Computed values

[r2SCAN] LiEu2 [I4/mmm]: worst-axis resistivity scaling figure of merit ρ_0 × λ = 136 ×10⁻¹⁶ Ω m²
[r2SCAN] Sr2Ni5Sn4 intermetallic [C2/m, #12]: worst-axis resistivity scaling figure of merit ρ_0 × λ = 40.7 ×10⁻¹⁶ Ω m²
[r2SCAN] Ba5SrAu3 intermetallic [P2/m, #10]: worst-axis resistivity scaling figure of merit ρ_0 × λ = 53.6 ×10⁻¹⁶ Ω m²
[r2SCAN] NdPtGa intermetallic [Pnma, #62]: worst-axis resistivity scaling figure of merit ρ_0 × λ = 26.6 ×10⁻¹⁶ Ω m²
[r2SCAN] Hf4NbC4 [I4/m]: worst-axis resistivity scaling figure of merit ρ_0 × λ = 16.4 ×10⁻¹⁶ Ω m²
[r2SCAN+U] Mn2CrO6 [P-31m]: worst-axis resistivity scaling figure of merit ρ_0 × λ = 45.3 ×10⁻¹⁶ Ω m², spin polarization of the current = 100 %
[r2SCAN+rVV10] nickel iron selenide NiFeSe4 [C2/m, #12]: worst-axis resistivity scaling figure of merit ρ_0 × λ = 76.5 ×10⁻¹⁶ Ω m²
[r2SCAN] YFe [Cmcm]: worst-axis resistivity scaling figure of merit ρ_0 × λ = 34.8 ×10⁻¹⁶ Ω m²
[r2SCAN] Sc2FeAl8 [P4/mmm]: worst-axis resistivity scaling figure of merit ρ_0 × λ = 24.4 ×10⁻¹⁶ Ω m²
[r2SCAN] WRhPt3 [C2/c]: worst-axis resistivity scaling figure of merit ρ_0 × λ = 19.4 ×10⁻¹⁶ Ω m²
[r2SCAN+rVV10] IrAg3I2Cl6 [C2/m, #12]: worst-axis resistivity scaling figure of merit ρ_0 × λ = 98.2 ×10⁻¹⁶ Ω m²
[r2SCAN] CaNi5Si3 [Cmcm]: worst-axis resistivity scaling figure of merit ρ_0 × λ = 23.3 ×10⁻¹⁶ Ω m²
[r2SCAN] Ru5CuAl6 intermetallic [Immm, #71]: worst-axis resistivity scaling figure of merit ρ_0 × λ = 24.4 ×10⁻¹⁶ Ω m²
[r2SCAN] TiNb2Zn intermetallic [P4/mmm, #123]: worst-axis resistivity scaling figure of merit ρ_0 × λ = 10.8 ×10⁻¹⁶ Ω m²
[r2SCAN] TiFe6P4 [P-6m2]: worst-axis resistivity scaling figure of merit ρ_0 × λ = 89.8 ×10⁻¹⁶ Ω m²
[r2SCAN] yttrium copper arsenide Y4Cu5As8 [Amm2, #38]: worst-axis resistivity scaling figure of merit ρ_0 × λ = 413 ×10⁻¹⁶ Ω m²
[r2SCAN] tantalum ruthenium silicide Ta2RuSi2 [P4/mbm, #127]: worst-axis resistivity scaling figure of merit ρ_0 × λ = 90.2 ×10⁻¹⁶ Ω m²
[r2SCAN] CuIn4 [P4/mmm]: worst-axis resistivity scaling figure of merit ρ_0 × λ = 10.4 ×10⁻¹⁶ Ω m²
[r2SCAN] calcium platinum germanide Ca2PtGe2 [P4/mbm, #127]: worst-axis resistivity scaling figure of merit ρ_0 × λ = 58.8 ×10⁻¹⁶ Ω m²
[r2SCAN] TaPt3Cu intermetallic [C2/c, #15]: worst-axis resistivity scaling figure of merit ρ_0 × λ = 24.7 ×10⁻¹⁶ Ω m²
[r2SCAN] ThCr2Si2-type PrCo2Si2 [I4/mmm]: worst-axis resistivity scaling figure of merit ρ_0 × λ = 17.8 ×10⁻¹⁶ Ω m²
[r2SCAN] MgAu4Zn2Al intermetallic [R-3m, #166]: worst-axis resistivity scaling figure of merit ρ_0 × λ = 10.7 ×10⁻¹⁶ Ω m²
[r2SCAN] Sr2Cu4AgAs3 [P-4m2]: worst-axis resistivity scaling figure of merit ρ_0 × λ = 77.6 ×10⁻¹⁶ Ω m²
[r2SCAN] ScCoGa4 intermetallic [Cmcm, #63]: worst-axis resistivity scaling figure of merit ρ_0 × λ = 31.5 ×10⁻¹⁶ Ω m²
[r2SCAN] zirconium cobalt silicide Zr6CoSi2 [P-62m, #189]: worst-axis resistivity scaling figure of merit ρ_0 × λ = 19.1 ×10⁻¹⁶ Ω m²
[r2SCAN] barium palladium tin arsenide BaPd2SnAs [P4/nmm, #129]: worst-axis resistivity scaling figure of merit ρ_0 × λ = 23.0 ×10⁻¹⁶ Ω m²
[r2SCAN] nickel ruthenium arsenide NiRuAs6 [C2/m, #12]: worst-axis resistivity scaling figure of merit ρ_0 × λ = 538 ×10⁻¹⁶ Ω m²
[r2SCAN] Sr5Ga9 intermetallic [Cmcm, #63]: worst-axis resistivity scaling figure of merit ρ_0 × λ = 70.2 ×10⁻¹⁶ Ω m²
[r2SCAN] Ti4Fe2In5 [P2/m]: worst-axis resistivity scaling figure of merit ρ_0 × λ = 66.2 ×10⁻¹⁶ Ω m²
[r2SCAN] Pt8CuGa2 intermetallic [C2/m, #12]: worst-axis resistivity scaling figure of merit ρ_0 × λ = 16.2 ×10⁻¹⁶ Ω m²
[r2SCAN] calcium rhodium antimonide CaRh3Sb2 [C2/m, #12]: worst-axis resistivity scaling figure of merit ρ_0 × λ = 89.2 ×10⁻¹⁶ Ω m²
[r2SCAN+rVV10] sodium manganese uranium selenide NaMnUSe4 [Imma, #74]: worst-axis resistivity scaling figure of merit ρ_0 × λ = 227 ×10⁻¹⁶ Ω m², spin polarization of the current = 100 %